Computed values

| crystal | space group | method | result |
|---|---|---|---|
| NbRuGe | P-6m2 | revTPSS | volume of the conventional unit cell 45.34 Å³; number of atoms in the cell 3 |
| Mg3NiO4 | Pm-3m | r2SCAN+U | conventional cell volume (8 atoms) 74.16 Å³ |